Calculated properties

DFT-r2SCAN predicts that BaMgSbF [P4/nmm] has a cell volume V (Z = 2) of 208.4 Å³. DFT-PBEsol predicts that Al₃Mg₂Rh [R-3m] has a conventional cell volume (hexagonal axes) of 299.0 Å³ and a number of formula units Z of 3. DFT-PBE gives fluorite-type strontium dichloride a unit cell volume of 348.8 Å³, a number of atoms in the cell of 12 and a volume per atom of 29.06 Å³. r²SCAN+rVV10 predicts that BeHfTe [Cmcm] has a volume of the unit cell (Z = 4) of 240.0 Å³. DFT-PBE gives ClLu₃O₄ [R-3m] a unit-cell volume (hexagonal axes, Z = 3) of 370.1 Å³ and a volume per atom of 15.42 Å³. vdW-DF3-opt2 gives Cd2SiTe4 [I-42m] a volume of the unit cell (14 atoms) of 474.7 Å³. DFT-PBE predicts that ordered Hf₀.₅Ti₀.₅Ga₂ [Pmmm] has a unit cell volume (6 atoms) of 103.1 Å³ and a volume per atom of 17.18 Å³. DFT-r2SCAN gives Fe₂S₃Se [P2₁] a unit-cell volume of 166.4 Å³ and a number of formula units Z of 2. PET-OMAD-S+D3(BJ) (machine-learned potential) gives YBi2SbS6 [Cm] a unit cell volume of 471.7 Å³ and a number of atoms in the cell of 20. DFT-PBE gives half-Heusler ScAuSn [F-43m] a unit cell volume (12 atoms) of 276.3 Å³. MEAM (force field) gives Ni₂Pt₇ [P-31m] a conventional cell volume (9 atoms) of 128.1 Å³. DFT-r2SCAN predicts that yttrium titanium oxysulfide [I4/mmm] has a volume of the unit cell of 327.1 Å³ and a number of atoms in the cell of 22.